Computed values

According to r²SCAN+rVV10, Rb₂PtAs₂ in Cmcm, no. 63 (temperature: 300 K) has a frequency below which phonons contribute 50% of κL in 100 nm grains of 29 cm^-1 and a frequency below which phonons contribute 90% of κL in 100 nm grains of 83 cm^-1.